{"formula": "MgSnP2", "sg": "I-42d", "xc": "HSE06+D3", "mean atomic volume [A^3/atom]": 24.0}
{"formula": "La3In5S12", "sg": "Ia-3d, no. 230", "case": "at 600 kelvin", "xc": "r2SCAN+rVV10", "phonon frequency below which 50% of the heat is carried for a grain size of 100 nm [1/cm]": 29, "phonon frequency below which 90% of the heat is carried for a grain size of 100 nm [1/cm]": 102}
{"formula": "ScHf3Zr2", "sg": "P-62m, no. 189", "xc": "DFT (PBEsol)", "wavenumber of the lowest-lying optical phonon at the Brillouin zone centre (negative if imaginary) [1/cm]": 94.68, "phonon resistivity ρph perpendicular to c at T = 300 K [μΩ cm]": 36.65, "phonon contribution to the c-axis resistivity at 300 K [μΩ cm]": 46.30, "e-ph coupling constant": 0.347, "electronic mean free path at T = 300 K [nm]": 5.582}
{"formula": "PdGeS3", "sg": "C2/m, no. 12", "case": "N atom occupying a S lattice site, lattice site 4i, frac. coords [0.13, 0, 0.97]", "xc": "r2SCAN+rVV10 with HSE06 band edges", "no. of unpaired electrons for defect charge 0": 1, "no. of unpaired electrons for defect charge -1": 0.00}
{"formula": "luzonite-type InGa3P4", "case": "In-on-Ga antisite, under the most favorable growth conditions for the defect", "xc": "r2SCAN with HSE06 band edges", "formation energy (charge 0, Fermi level at VBM) [eV]": 0.05}
{"formula": "BaLa3", "sg": "P4/mmm", "xc": "BEEF-vdW", "wavenumber of the lowest-lying optical phonon at the Brillouin zone centre (negative if imaginary) [1/cm]": 36.89}
{"formula": "TaNb2Se6H3", "sg": "Cm, no. 8", "xc": "DFT-LDA", "remark": "doubtful", "me* [mₑ]": 0.53}
{"formula": "BiSbTe3", "sg": "R3m, no. 160", "case": "electrons in the conduction band", "xc": "r2SCAN + SOC", "remark": "The undoped crystal's own electrons and holes change the coefficient by 10 μV/K or more up to 10¹⁹ per cm³ at 300 K, up to 10¹⁹ at 600 K and up to 10²⁰ at 900 K, and the second set's often at heavier doping and lower temperature too. Those values, of which some even have their sign reversed, hang on the gap, and on giving electrons and holes the same relaxation time. r2SCAN usually makes a gap too narrow. HSE06 gives these bands a gap of 0.06 eV", "Seebeck coefficient (1e+18 cm⁻³ doping, 300 K) [μV K⁻¹]": -21, "Seebeck coefficient (1e+19 cm⁻³ doping, 300 K) [μV K⁻¹]": -166, "Seebeck coefficient (1e+20 cm⁻³ doping, 300 K) [μV K⁻¹]": -55}